With r2SCAN with HSE06 band edges, we obtain for Bi-site Zr (ZrBi) in Bi6SeO12 (space group R-3) (in equilibrium with the phases into which the crystal would decompose) a formation energy E_f of the defect with charge +1 for a Fermi level at the top of the valence band of -0.61 eV and a formation energy E_f of the defect with charge -1 for a Fermi level at the top of the valence band of 1.86 eV.

Calculations on Sb on Sn's site in Ba13Sn8Si6As22 (space group I-42m) (in the growth that favours it most) with r2SCAN+rVV10 with HSE06 band edges (remark: further charges may be stable) yield a formation energy E_f of the defect with charge +1 for a Fermi level at the top of the valence band of -0.21 eV and a formation energy E_f of the defect with charge -1 for a Fermi level at the top of the valence band of 1.36 eV.

With r2SCAN with HSE06 band edges, we obtain for interstitial Ta in TlTaS3 (space group Pnma) (in the growth that favours it most) (remark: further charges may be stable) a formation energy E_f of the defect with charge +5 for a Fermi level at the top of the valence band of -2.66 eV, a formation energy E_f of the defect with charge +4 for a Fermi level at the top of the valence band of -1.68 eV, a formation energy E_f of the defect with charge +3 for a Fermi level at the top of the valence band of -0.65 eV, a formation energy E_f of the defect with charge +2 for a Fermi level at the top of the valence band of 0.40 eV, a formation energy E_f of the defect with charge +1 for a Fermi level at the top of the valence band of 1.48 eV and a formation energy E_f of the defect with charge 0 for a Fermi level at the top of the valence band of 2.57 eV.

Calculations on S-site O (OS) in gallium sulfide GaS (space group R-3m) (in the growth that favours it most) with r2SCAN+rVV10 with HSE06 band edges yield a formation energy E_f of the defect with charge 0 for a Fermi level at the top of the valence band of 0.71 eV, a formation energy E_f of the defect with charge -1 for a Fermi level at the top of the valence band of 3.30 eV and a formation energy E_f of the defect with charge -2 for a Fermi level at the top of the valence band of 5.69 eV.

With r2SCAN with HSE06 band edges, we obtain for O vacancy in Ba3Al4O9 (space group P-1) (site 2i at 0.04 0.79 0.37, in the growth that favours it most) (remark: further charges may be stable) a formation energy E_f of the defect with charge +2 for a Fermi level at the top of the valence band of -6.18 eV, a formation energy E_f of the defect with charge +1 for a Fermi level at the top of the valence band of -2.88 eV and a formation energy E_f of the defect with charge 0 for a Fermi level at the top of the valence band of 0.75 eV.

With r2SCAN with HSE06 band edges, we obtain for N on O's site in Bi2WO6 (space group Pca21) (site 4a at 0.23 0.27 0.85, in the growth that favours it most) (remark: further charges may be stable) a formation energy E_f of the defect with charge +3 for a Fermi level at the top of the valence band of -0.30 eV, a formation energy E_f of the defect with charge +2 for a Fermi level at the top of the valence band of 0.27 eV, a formation energy E_f of the defect with charge +1 for a Fermi level at the top of the valence band of 1.68 eV, a formation energy E_f of the defect with charge 0 for a Fermi level at the top of the valence band of 3.19 eV and a formation energy E_f of the defect with charge -1 for a Fermi level at the top of the valence band of 4.31 eV.

Calculations on Rh vacancy in LaRhO3 (space group Pnma) (in the growth that favours it most) with r2SCAN with HSE06 band edges (remark: further charges may be stable) yield a formation energy E_f of the defect with charge -2 for a Fermi level at the top of the valence band of 3.26 eV and a formation energy E_f of the defect with charge -3 for a Fermi level at the top of the valence band of 3.73 eV.

With r2SCAN with HSE06 band edges, we obtain for Te-site Sb (SbTe) in CaZr2TeO8 (space group Cmmm) (in the growth that favours it most) (remark: further charges may be stable) a formation energy E_f of the defect with charge 0 for a Fermi level at the top of the valence band of 1.72 eV and a formation energy E_f of the defect with charge -1 for a Fermi level at the top of the valence band of 2.66 eV.

Calculations on Mg-site Co (CoMg) in ordered Mg0.25Cd0.75Te (space group P-43m) (in the growth that favours it most) with r2SCAN+rVV10 with HSE06 band edges yield a formation energy E_f of the defect with charge +2 for a Fermi level at the top of the valence band of 1.19 eV, a formation energy E_f of the defect with charge +1 for a Fermi level at the top of the valence band of 0.68 eV, a formation energy E_f of the defect with charge 0 for a Fermi level at the top of the valence band of 0.49 eV and a formation energy E_f of the defect with charge -1 for a Fermi level at the top of the valence band of 2.15 eV.

Calculations on interstitial O (O_i) in Sr3P6O6N8 (space group P-3) (in equilibrium with the phases into which the crystal would decompose) with r2SCAN with HSE06 band edges yield a formation energy E_f of the defect with charge +1 for a Fermi level at the top of the valence band of 4.18 eV, a formation energy E_f of the defect with charge 0 for a Fermi level at the top of the valence band of 6.07 eV, a formation energy E_f of the defect with charge -1 for a Fermi level at the top of the valence band of 6.12 eV and a formation energy E_f of the defect with charge -2 for a Fermi level at the top of the valence band of 7.91 eV.

Calculations on O on F's site in Mg2(SeO3)F2 (space group Pnma) (in the growth that favours it most) with r2SCAN with HSE06 band edges yield a formation energy E_f of the defect with charge 0 for a Fermi level at the top of the valence band of 1.69 eV and a formation energy E_f of the defect with charge -1 for a Fermi level at the top of the valence band of 4.28 eV.

Calculations on Cd-site Li (LiCd) in Ag2CdSiTe2Se2 (space group C2) (in the growth that favours it most) with r2SCAN+rVV10 with HSE06 band edges yield a formation energy E_f of the defect with charge 0 for a Fermi level at the top of the valence band of 0.71 eV and a formation energy E_f of the defect with charge -1 for a Fermi level at the top of the valence band of 0.78 eV.

With r2SCAN with HSE06 band edges, we obtain for a vacancy on the O sublattice (VO) in TiGeO4 (space group P21/c) (site 4e at 0.35 0.7 0.66, in the growth that favours it most) (remark: further charges may be stable) a formation energy E_f of the defect with charge +2 for a Fermi level at the top of the valence band of -3.52 eV, a formation energy E_f of the defect with charge +1 for a Fermi level at the top of the valence band of -0.50 eV and a formation energy E_f of the defect with charge 0 for a Fermi level at the top of the valence band of 2.23 eV.

Calculations on a P-on-As antisite (PAs) in ordered CdSnAs0.5P1.5 (space group C2) (in the growth that favours it most) with r2SCAN+rVV10 with HSE06 band edges yield a formation energy E_f of the defect with charge +2 for a Fermi level at the top of the valence band of 0.98 eV and a formation energy E_f of the defect with charge 0 for a Fermi level at the top of the valence band of 0.01 eV.

With r2SCAN with HSE06 band edges, we obtain for As at an interstitial site (As_i) in Si (in the growth that favours it most) a formation energy E_f of the defect with charge +1 for a Fermi level at the top of the valence band of 3.59 eV, a formation energy E_f of the defect with charge 0 for a Fermi level at the top of the valence band of 4.06 eV and a formation energy E_f of the defect with charge -1 for a Fermi level at the top of the valence band of 4.95 eV.

Calculations on Hg-site Sm (SmHg) in mercury zinc telluride HgZn2Te3 (space group Cc) (in the growth that favours it most) with r2SCAN+rVV10 with HSE06 band edges (remark: further charges may be stable) yield a formation energy E_f of the defect with charge +1 for a Fermi level at the top of the valence band of 1.11 eV and a formation energy E_f of the defect with charge -1 for a Fermi level at the top of the valence band of 3.88 eV.

Calculations on P on Se's site in BiRuSe (space group P21/c) (in the growth that favours it most) with r2SCAN with HSE06 band edges yield a formation energy E_f of the defect with charge +1 for a Fermi level at the top of the valence band of 0.55 eV and a formation energy E_f of the defect with charge -1 for a Fermi level at the top of the valence band of 1.19 eV.

With r2SCAN with HSE06 band edges, we obtain for interstitial H in HfAs8O18 (space group C2/c) (in the growth that favours it most) a formation energy E_f of the defect with charge +1 for a Fermi level at the top of the valence band of -1.21 eV, a formation energy E_f of the defect with charge 0 for a Fermi level at the top of the valence band of 1.95 eV and a formation energy E_f of the defect with charge -1 for a Fermi level at the top of the valence band of 4.60 eV.

With r2SCAN with HSE06 band edges, we obtain for interstitial Sr in SrHfO3 (space group Pnma) (in the growth that favours it most) (remark: further charges may be stable) a formation energy E_f of the defect with charge +2 for a Fermi level at the top of the valence band of -3.38 eV and a formation energy E_f of the defect with charge 0 for a Fermi level at the top of the valence band of 7.89 eV.

Calculations on O-site N (NO) in barium bismuth oxide Ba2Bi2O5 (space group P21/c) (site 2a at 0 0 0, in the growth that favours it most) with r2SCAN with HSE06 band edges (remark: further charges may be stable) yield a formation energy E_f of the defect with charge +1 for a Fermi level at the top of the valence band of 2.57 eV, a formation energy E_f of the defect with charge 0 for a Fermi level at the top of the valence band of 3.42 eV and a formation energy E_f of the defect with charge -1 for a Fermi level at the top of the valence band of 4.62 eV.

Calculations on a Sr-on-Ca antisite (SrCa) in strontium calcium arsenide SrCa8As6 (space group R-3) (site 6c at 0 0 0.33, in the growth that favours it most) with r2SCAN+rVV10 with HSE06 band edges yield a formation energy E_f of the defect with charge 0 for a Fermi level at the top of the valence band of -0.08 eV.

Calculations on interstitial O in Rb2In2(Te4O10)(TeO3)2 (space group P-1) (in the growth that favours it most) with r2SCAN with HSE06 band edges (remark: further charges may be stable) yield a formation energy E_f of the defect with charge +1 for a Fermi level at the top of the valence band of 1.53 eV, a formation energy E_f of the defect with charge 0 for a Fermi level at the top of the valence band of 2.40 eV, a formation energy E_f of the defect with charge -1 for a Fermi level at the top of the valence band of 3.91 eV and a formation energy E_f of the defect with charge -2 for a Fermi level at the top of the valence band of 6.40 eV.

With r2SCAN with HSE06 band edges, we obtain for interstitial O in Ca2Ge3O8 (space group C2/m) (in the growth that favours it most) a formation energy E_f of the defect with charge +2 for a Fermi level at the top of the valence band of 0.54 eV, a formation energy E_f of the defect with charge +1 for a Fermi level at the top of the valence band of 1.19 eV, a formation energy E_f of the defect with charge 0 for a Fermi level at the top of the valence band of 2.61 eV, a formation energy E_f of the defect with charge -1 for a Fermi level at the top of the valence band of 6.42 eV and a formation energy E_f of the defect with charge -2 for a Fermi level at the top of the valence band of 9.62 eV.

With r2SCAN with HSE06 band edges, we obtain for Ga-site Mg (MgGa) in ordered Sc0.25Ga0.75N (space group Cm) (site 2a at 0.24 0 0.9, in the growth that favours it most) a formation energy E_f of the defect with charge +2 for a Fermi level at the top of the valence band of 1.70 eV, a formation energy E_f of the defect with charge 0 for a Fermi level at the top of the valence band of 1.82 eV and a formation energy E_f of the defect with charge -1 for a Fermi level at the top of the valence band of 2.44 eV.